DFT results

Compound	Space group	System	Functional	Result
Ag5Mn2F12	C2/m	-	r2SCAN+U shifted to the HSE06 gap	n(589 nm, E ⊥ ab) 2.01; na(589 nm) 3.22; RI at 589 nm (along b) 3.50
Ag2SiTe3	Cmc21	-	HSE06+SOC	Seebeck coefficient Sa of the undoped material at 600 K -476 uV/K; Seebeck coefficient Sa of the undoped material at 900 K -220 uV/K; undoped thermopower at 600 K with ∇T along b -17 uV/K; undoped thermopower at 900 K with ∇T along b 111 uV/K; undoped c-axis Seebeck coefficient at 600 K 83 uV/K; undoped c-axis Seebeck coefficient at 900 K 86 uV/K
KTlNbCl6	P-31c	-	r2SCAN+rVV10	net magnetization 0.11 μB per atom
MgTiN2	Pnma	-	r2SCAN+SOC	spin-splitting energy ΔE (VB) 0.00 meV; valence-band spin-splitting constant 0.00 eV Å; spin splitting ΔCB 0.00 meV; spin-splitting parameter α of the conduction band 0.00 eV Å
MgI2	P3m1	sheet, 2 layers	PET-OMAD-S+D3(BJ) (machine-learned potential)	energy of cleavage 0.35 J/m2
BAs	F-43m	nitrogen diffusing interstitially, zinc-blende, q=-1	HSE06	Em (3D) 1.60 eV
HgGaCl4	P-1	-	r2SCAN+rVV10	electron DOS effective mass 2.2 m₀; 300 K effective density of conduction-band states NC 8.1e+19 cm⁻³; energy distance from the lowest conduction band to the next 1.42 eV; effective mass (holes) 2.3 m₀; effective hole mass for density of states calculations 4.1 m₀; VB effective density of states at room temperature 2.1e+20 cm⁻³
CaFeTeO6	P312	-	r²SCAN	volume 12.3 Å³ per atom